Simulation summary

Q: What does r²SCAN give for a neutral In vacancy in PtIn2 (Fm-3m) (In-rich)?
A: The defect formation energy without geometry optimisation is 2.15 eV and the net moment change is 0.0 Bohr magnetons.

Task: estimate the HSE06 result for interstitial Si in SiSe2 (P21/c).
Answer: (+2/+1) thermodynamic transition level above the valence band edge 0.86 eV, (+2/+1) thermodynamic transition level below the conduction band edge 2.23 eV, (+1/0) thermodynamic transition level above the valence band edge 0.90 eV, (+1/0) thermodynamic transition level below the conduction band edge 2.18 eV, (0/-1) thermodynamic transition level above the valence band edge 2.49 eV and (0/-1) thermodynamic transition level below the conduction band edge 0.59 eV

Q: What does r2SCAN+rVV10+SOC give for a neutral Cu-site vacancy (VCu) in orthorhombic Y2ScNiCu2Al3 (Amm2) (relative to the pure elements, supercell of 36 atoms) (remark: doubtful: it includes the strain energy of another functional's geometry)?
A: The E_f is 1.0 eV.

Task: estimate the r²SCAN result for monoclinic Ba8Y4Cu12O27 (C2/m).
Answer: magnetic moment per atom 0.0 μB/atom

Q: What does r²SCAN give for tetragonal K2Ca2BiAs (P4mm) (+1.5% (001) biaxial strain, out-of-plane dimension fixed)?
A: The lowest optical phonon frequency at Γ (imaginary shown as negative) is 39.12 1/cm, the mean high-frequency relative permittivity is 5.777 and the isotropically averaged refractive index n(λ → ∞) is 2.404.

Q: What does r2SCAN+rVV10 with HSE06 band edges give for R-3m Al4C3(0001) on P4/nmm ThOTe(001)?
A: The valence band offset of the film with respect to the substrate is 0.205 eV and the conduction band offset of the film with respect to the substrate is 1.81 eV.

Task: estimate the r²SCAN result for tetragonal PrFeGe3 (I4mm).
Answer: plasma frequency 3.19 eV, rms Fermi velocity ⟨v_F²⟩^(1/2) 4.99 ×10⁵ m/s, ρ0λ product 26.5 ×10⁻¹⁶ Ω m², minimum plasma frequency 3.17 eV, largest intraband plasma frequency 3.22 eV and ρ0λ along the best axis 23.8 ×10⁻¹⁶ Ω m²

Q: What does r2SCAN+rVV10 give for ZrTeS (P3m1)?
A: The calculated Eg is 0.0 eV.

Task: estimate the r²SCAN result for chalcopyrite MgSiAs2 (at T = 300 K).
Answer: median MFP of heat-carrying phonons 240 nm, κ-weighted median phonon speed 2.8 km/s and median lifetime of the phonons responsible for heat conduction 71 ps

Task: estimate the r2SCAN+D3(BJ) result for a 2D slab of monoclinic Sb2AsSe2 (C2/m) (1 layer thick).
Answer: energy of cleavage 0.5 J m-2

Task: estimate the r²SCAN result for orthorhombic NbW2B4 (Immm).
Answer: rigidity modulus 220 GPa, Young's modulus 542 GPa, Poisson ratio 0.23, crystal density 12.1 g cm⁻³, bulk modulus 337 GPa and universal elastic anisotropy (AU) 0.18

Q: What does r²SCAN give for monoclinic CuPb2As3 (Cc)?
A: The crystal density is 7.083 g cm⁻³, the mean NN distance is 2.495 Å, the unit-cell parameter a is 7.415 Å, the cell length b is 12.80 Å, the c is 7.390 Å and the conventional unit-cell parameter β is 110.1 °.